First-principles data

| compound | space group | functional | volume of the conventional unit cell (Z = 4) [Å³] |
|---|---|---|---|
| monoclinic NaCu3Se2 | C2/m | r2SCAN+rVV10 | 427.0 |